First-principles data

According to r²SCAN+U, tetragonal MnSnGeO6 (No. 102) has an average spin moment per Mn atom including induced moments of 3 μ_B.

According to r²SCAN, YCo3C (Pm-3m) has an average spin moment per Co atom including induced moments of 1.21 μ_B.

According to r²SCAN+U+rVV10, Tl3Cd2MnCl9 (P-3m1) has an average spin moment per Mn atom including induced moments of 5 μ_B.

At the r²SCAN+U level, monoclinic ScVSbO6 (No. 15) shows an average spin moment per V atom including induced moments of 1 μ_B.

At the r²SCAN level, Tl2UOs3O12 (R-3m) shows an average spin moment per Os atom including induced moments of 1.2 μ_B.

At the r²SCAN level, trigonal BaIrTeO6 (No. 149) shows an average spin moment per Ir atom including induced moments of 1 μ_B.

According to r²SCAN+U, monoclinic NiGa2GeO6 (No. 15) has an average spin moment per Ni atom including induced moments of 2 μ_B.

At the r²SCAN level, monoclinic SrCa2IrO6 (No. 14) shows an average spin moment per Ir atom including induced moments of 2.89 μ_B.

According to r²SCAN, tetragonal BaFeZnGa2 (No. 123) has an average spin moment per Fe atom including induced moments of 1.22 μ_B.

According to r²SCAN, cubic WCr4Pt (No. 216) (remark: The state that began with all its spins parallel has lost its moments, and lies 2.4 meV per spin above this order in r2SCAN, which is far less than parallel spins do in the model. So its spins don't follow the model, and none of these values can be relied on) has an average spin moment per Cr atom including induced moments of 0.69 μ_B.

According to r²SCAN+U, tetragonal Mn2VO6 (No. 136) has an average spin moment per Mn atom including induced moments of 3 μ_B and an average spin moment per V atom including induced moments of 1 μ_B.

At the r²SCAN+U level, rhombohedral MnW3(PO4)6 (No. 146) (remark: Some of its fitted couplings may be false, so none of these values can be relied on) shows an average spin moment per Mn atom including induced moments of 5 μ_B.

At the r²SCAN+U level, triclinic MnNbF6 (No. 2) shows an average spin moment per Mn atom including induced moments of 5 μ_B and an average spin moment per Nb atom including induced moments of 1 μ_B.

According to r²SCAN+rVV10, monoclinic C14H16FeN2O6 (No. 14) has an average spin moment per Fe atom including induced moments of 4 μ_B.

At the r²SCAN+rVV10 level, monoclinic C12H20CoN6O8S2 (No. 12) shows an average spin moment per Co atom including induced moments of 3 μ_B.

According to r²SCAN, monoclinic La2Mn2Si2N (No. 12) has an average spin moment per Mn atom including induced moments of 3.61 μ_B.

According to r²SCAN, trigonal CaGeIrO6 (No. 163) has an average spin moment per Ir atom including induced moments of 2.76 μ_B.

According to r²SCAN, monoclinic NaVO2 (No. 12) has an average spin moment per V atom including induced moments of 1.89 μ_B.

According to r²SCAN+U, monoclinic CoGeAsO6 (No. 15) has an average spin moment per Co atom including induced moments of 4 μ_B.

According to r²SCAN+U, rhombohedral MnReF6 (No. 148) has an average spin moment per Mn atom including induced moments of 5 μ_B and an average spin moment per Re atom including induced moments of 3 μ_B.

At the r²SCAN level, orthorhombic Mg2MnO3 (No. 71) shows an average spin moment per Mn atom including induced moments of 4.94 μ_B.

According to r²SCAN, hexagonal Zr2Co3Ga (No. 194) has an average spin moment per Co atom including induced moments of 1.08 μ_B.

At the r²SCAN level, orthorhombic Y3Co2In3 (No. 38) shows an average spin moment per Co atom including induced moments of 0.97 μ_B.

According to r²SCAN+U, tetragonal K2NaCrO4 (No. 82) has an average spin moment per Cr atom including induced moments of 1 μ_B.